{"compound": "tetragonal titanium vanadium platinum nitride (TiV₂PtN)", "space_group": "P4/mmm", "method": "r²SCAN", "bulk modulus B [GPa]": 218}
{"compound": "orthorhombic Ta-Nb-Ir compound TaNb₁₄Ir", "space_group": "Cmmm", "method": "r²SCAN", "density of states at the Fermi level with spin-orbit coupling [per eV per atom]": 1.14, "atomization energy per atom with SOC [eV atom⁻¹]": 6.54}